We ran EAM (force field) on Zr2Fe3Ni (R-3m) (remark: not the ground state) and found that its lowest optical phonon at the zone centre (negative if imaginary) is 146.3 cm⁻¹.